First-principles data

LaRhIn$_{5}$ (P4/mmm) by DFT (r2SCAN) => cell volume V 169.1 Å³, number of atoms in the cell 7
NaH6SeO6F (R3) by DFT-PBE => unit cell volume (hexagonal axes) 412.6 Å³, number of formula units Z 3
Sc4Ir3 (R-3m) by DFT (r2SCAN) => unit cell volume (hexagonal axes, 21 atoms) 390.3 Å³, volume per atom 18.59 Å³
Sr$_{2}$HfSnO$_{6}$ (I4/m) by SevenNet-l3i5 (machine-learned potential) => conventional cell volume (Z = 2) 276.9 Å³